Be4OSe3 in P-43m, #215 / r2SCAN+D4 / computed bandgap: 2.06 eV
hexagonal Dy2O3, native oxygen interstitial (O_i) / r2SCAN with HSE06 band edges (remark: 4f levels left out) / trap level E_t − E_v (0/2-): 2.50 eV / trap depth E_c − E_t (0/2-): 3.25 eV
rhombohedral SrSn2As2 (0001) covered by rutile RuO2 (110) / r2SCAN+rVV10 / work of separation: 1.12 J/m² / minimum distance across the interface d_min: 2.00 Å / contact potential difference Φ(RuO2) − Φ(SrSn2As2): 1.74 eV
Ca3N7P3 in P2/c, #13 / r2SCAN meta-GGA / valence-band separation E_v1 − E_v2: 0.00 eV
CaF5Ga in C2/c, #15 / HSE06 hybrid DFT / computed bandgap: 8.41 eV
GeSbSe in C2/m / Boltzmann equation in r2SCAN+rVV10 / relative coherence contribution to the lattice thermal conductivity at 300 K (BTE, r2SCAN): 1.40 % / lattice thermal conductivity anisotropy ratio κ_max/κ_min at 300 K (BTE, r2SCAN): 4.73 / minimum over directions of the lattice thermal conductivity κ_l at 300 K from r2SCAN Boltzmann transport: 1.23 W m-1 K-1 / average relative linewidth ⟨Γ/ω⟩ at 300 K from the r2SCAN phonon Boltzmann equation: 1.38 % / direction-averaged lattice thermal conductivity κ_L at 300 K from dispersion-corrected r2SCAN: 3.18 W m-1 K-1
CdSb2 in Pna21, #33 / optB86b-vdW / computed E_g^dir: 0.564 eV
AgHf2Zn in P4mm, #99 / r2SCAN meta-GGA / ε_1 at 633 nm: 5.0 / imaginary part of the relative permittivity at 633 nm: 23
Fe4RuV5 in P4/mmm, #123 / r2SCAN meta-GGA / average interband dielectric loss factor ε″ over the 800–2500 nm band: 33
Cu2PdSc8 in C2/m, #12, silver dopant on a copper site (Ag_Cu), with 25% silver / DFT (PBEsol) / density of states within about 0.4 eV of the Fermi energy: 1.014 states/eV per atom
Br5IRb2U in Cm, #8 / r2SCAN+U / magnitude of m_s(U) with SOC: 1.85 μ_B / total spin magnetic moment with spin-orbit coupling: 1.90 μB per formula unit
InKS3 in Cmc21, #36 / BEEF-vdW / electron effective mass: 0.40 m₀
BiF6KMg in P-31c, #163 / r2SCAN meta-GGA / Bi quadrupolar coupling magnitude: 177 MHz / highest zero-field quadrupole resonance frequency of the Bi nuclei: 29.5 MHz / Mg-site V_zz: 0.37 ×10²¹ V/m² / asymmetry parameter η of the Mg EFG tensor: 0.00 / Mg quadrupolar coupling magnitude: 1.76 MHz / highest zero-field quadrupole resonance frequency of the Mg nuclei: 0.527 MHz
Mg3Mn2Ti5N10 in P-1 / r2SCAN meta-GGA / bulk modulus K: 193 GPa
CoHfP in Pnma, #62 / r2SCAN+SOC (remark: The undoped crystal's own electrons and holes change the coefficient by 10 μV/K or more up to 10²¹ per cm³ at 300 K, up to 10²¹ at 600 K and up to 10²¹ at 900 K, and the second set's often at heavier doping and lower temperature too. Those values, of which some even have their sign reversed, hang on the overlap, and on giving electrons and holes the same relaxation time. r2SCAN can close a real gap. HSE06 gives these bands no gap) / c-axis electrical conductivity per relaxation time σ/τ of the undoped material at 300 K: 14 ×10¹⁸ per Ω m s / c-axis electrical conductivity per relaxation time σ/τ of the undoped material at 600 K: 23 ×10¹⁸ per Ω m s / c-axis electrical conductivity per relaxation time σ/τ of the undoped material at 900 K: 32 ×10¹⁸ per Ω m s
Ce6O12Pu in R-3, #148 / r2SCAN+U / number of electrons in occupied 5f states per Pu atom: 4.8 / occupied Pu 5f band center relative to the Fermi level: -2.51 eV / number of electrons in occupied 2p states per O atom: 4.7 / occupied O 2p band center relative to the Fermi level: -3.87 eV